Simulation summary

Compound, Symmetry, System, Method, Mean surface energy [J/m²], Mean tensile surface stress averaged over directions [N/m]
AlMg4Sc3, Immm, "(001)-oriented surface, Mg termination above Sc and, on the other side, Mg termination above Mg", r²SCAN, 0.92, 0.4
Gd2Ba2O5, P4mm, "(100)-oriented surface, Ba2O2 termination above Gd2O3 and, on the other side, Gd2O3 termination above Ba2O2", r²SCAN, 0.70, 0.4
Ni5EuAs3, Cmcm, "(001)-oriented surface, half a plane of Ni termination above Ni and As and, on the other side, half a plane of Ni termination above EuAs", r²SCAN, 1.46, 0.4